Simulation summary

compound, symmetry, case, functional, remark, result
Al2Au3La, No. 65, -, r2SCAN meta-GGA, -, ρ × λ (worst axis) 14.4 ×10⁻¹⁶ Ω m²
BeBrCl2Cs, No. 9, +1.2% uniaxial strain parallel to [100], DFT (PBEsol), -, lowest q = 0 optical phonon frequency ν_opt (minus sign if imaginary) 35.02 1/cm; mean clamped-ion dielectric constant 2.676; isotropically averaged refractive index n(λ → ∞) 1.636
MnPd7, No. 225, -, r2SCAN meta-GGA, -, volume-normalized absorption cross section of a small nanosphere in water (400–700 nm) 19 μm²/μm³; volume-normalized absorption cross section of a small nanosphere in water (700–1350 nm) 3.4 μm²/μm³
Bi2Ru2O7(111)/InSe(0001) (P6_3/mmc), -, -, r2SCAN+rVV10, this method failed a lab check: work of separation, W_sep 0.363 J/m²
GeNi2PdPtSi, No. 99, -1.6% uniaxial strain parallel to [110], SG4, -, "N(E) within ~0.2 eV of EF 0.182 states/eV per atom; elastic strain energy 2.752 meV atom⁻¹; σ (uniaxial, tension positive) -4.301 GPa"
AgP2S6Sc, No. 163, -, r2SCAN+rVV10, -, density of states effective mass for electrons 8.4 mₑ; Nc at 300 K 6.1e+20 cm^-3; energy separation to the next conduction band 0.00 eV; mh 3.4 mₑ; valence band DOS mass 8.8 mₑ; VB effective density of states at 300 K 6.6e+20 cm^-3
CrCu4S4, No. 121, -, r2SCAN meta-GGA, -, average volume of copper atoms by Bader partitioning 13.2 Å3; average volume of chromium atoms by Bader partitioning 9.9 Å3; average volume of sulfur atoms by Bader partitioning 22.2 Å3
Sr4TlSb3O, I4/mcm, -, r2SCAN+rVV10, -, strontium 4d density of states at the Fermi energy per eV per strontium atom 0.099; thallium 6s density of states at the Fermi energy per eV per thallium atom 0.044; thallium 6p density of states at the Fermi energy per eV per thallium atom 0.26; antimony 5s density of states at the Fermi energy per eV per antimony atom 0.021; antimony 5p density of states at the Fermi energy per eV per antimony atom 0.18; oxygen 2p density of states at the Fermi energy per eV per oxygen atom 0.007